DFT results

| Crystal | Symmetry | Functional | Result |
|---|---|---|---|
| Rb2LaNb2O7Cl | P4/mmm, #123 | r²SCAN+rVV10 | volume of the unit cell 223.7 Å³; number of atoms in the cell 13; volume per atom 17.21 Å³ |
| wurtzite aluminum phosphide | P6_3mc, #186 | DFT (LDA) | cell volume V 80.34 Å³; number of formula units Z 2 |
| HfTaZn | Fmmm | MACE-MPA-0 (machine-learned potential) | conventional cell volume 426.4 Å³; number of formula units Z 8; volume per atom 17.77 Å³ |
| Ti2Ni9Ir | C2/m, #12 | DFT-r2SCAN | volume of the unit cell 275.0 Å³; number of atoms in the cell 24 |
| Ti2RuAl | P4/mmm, #123 | DFT (LDA) | volume of the conventional unit cell (4 atoms) 58.02 Å³ |
| Ag7Sn3 | C2/m, #12 | PET-OMat-S (machine-learned potential) | cell volume 399.1 Å³; number of formula units Z 2; volume per atom 19.95 Å³ |
| MnFeB8 | P2/m, #10 | HISS | cell volume (Z = 1) 69.81 Å³; volume per atom 6.981 Å³ |
| GdGa2AlO6 | Cm | DFT-PBEsol | volume of the unit cell (Z = 2) 244.6 Å³ |